{"compound": "orthorhombic O4SnZn2", "space_group": "Cmmm, no. 65", "method": "r²SCAN with spin–orbit coupling", "remark": "The undoped crystal's own electrons and holes change the coefficient by 10 μV/K or more up to 10¹⁸ per cm³ at 900 K, and the second set's often at heavier doping and lower temperature too. Those values hang on the gap, and on giving electrons and holes the same relaxation time. r2SCAN usually makes a gap too narrow. HSE06 gives these bands a gap of 2.49 eV", "undoped Seebeck coefficient with scattering by density of states (900 K) [μV/K]": -676}